[r²SCAN+rVV10] KMgSb (space group P4/nmm, no. 129), T/K = 600: 100 × F_cubic/F_harmonic at classical thermal displacements = 29, percent 4-phonon contribution to τ⁻¹ of heat-carrying phonons = 17, percentage of κ_lat carried by phonon coherences = 5